Computed values

We ran r²SCAN on Mg3Si2 in P4/mbm and found that its plasma frequency is 5.50 eV, its √⟨v_F²⟩ is 9.78 ×10⁵ m/s, its ρ0 × λ is 16.3 ×10⁻¹⁶ Ω m², its minimum plasma frequency is 4.37 eV, its largest principal value of ωp is 7.24 eV and its figure of merit ρλ along the optimal transport axis is 9.77 ×10⁻¹⁶ Ω m².
We ran r²SCAN on Ni7Ge4 in Imm2 and found that its plasma frequency is 3.97 eV, its √⟨v_F²⟩ is 3.72 ×10⁵ m/s, its ρ0 × λ is 12.5 ×10⁻¹⁶ Ω m², its minimum plasma frequency is 3.21 eV, its largest principal value of ωp is 5.07 eV and its figure of merit ρλ along the optimal transport axis is 7.96 ×10⁻¹⁶ Ω m².